Simulation summary

Q: What does MACE-MPA-0 (machine-learned potential) give for Mg2LaTaO6 in C2/m?
A: The G_Hill is 46.17 GPa, the Young's modulus (Voigt–Reuss–Hill average) is 123.4 GPa, the VRH Poisson's ratio is 0.337, the longitudinal wave velocity of the polycrystalline aggregate is 5.805 km/s, the shear sound speed (polycrystalline) is 2.881 km/s and the Debye temperature derived from elastic moduli is 400.7 K.